r2SCAN+rVV10 run on monoclinic Rb2Nb3Br9 [C2/m, No. 12] finished: calculated lowest direct bandgap = 1.17 eV